First-principles data

r2SCAN predicts that Pd2Pt3Zn in Fddd, No. 70 has a Pd 4d partial density of states at the Fermi level per eV per Pd atom of 1.03, a Pt 5d partial density of states at the Fermi level per eV per Pt atom of 1.35 and a Zn 3d partial density of states at the Fermi level per eV per Zn atom of 0.010.
r2SCAN predicts that CuInPdPt in F-43m, No. 216 has a Pd 4d partial density of states at the Fermi level per eV per Pd atom of 0.31, a Pt 5d partial density of states at the Fermi level per eV per Pt atom of 0.34, a Cu 3d partial density of states at the Fermi level per eV per Cu atom of 0.12, an In 5s partial density of states at the Fermi level per eV per In atom of 0.064 and an In 5p partial density of states at the Fermi level per eV per In atom of 0.42.
r2SCAN gives Ca4In5La in P4/mmm, No. 123 a Ca 3d partial density of states at the Fermi level per eV per Ca atom of 0.32, a La 5d partial density of states at the Fermi level per eV per La atom of 0.82, a La 4f partial density of states at the Fermi level per eV per La atom of 0.091, an In 5s partial density of states at the Fermi level per eV per In atom of 0.042 and an In 5p partial density of states at the Fermi level per eV per In atom of 0.46.
r2SCAN gives Ag2GeSe4Y in Cm, No. 8 an Ag 4d partial density of states at the Fermi level per eV per Ag atom of 0.18, an Y 4d partial density of states at the Fermi level per eV per Y atom of 0.12, a Ge 4s partial density of states at the Fermi level per eV per Ge atom of 0.25, a Ge 4p partial density of states at the Fermi level per eV per Ge atom of 0.15 and a Se 4p partial density of states at the Fermi level per eV per Se atom of 0.37.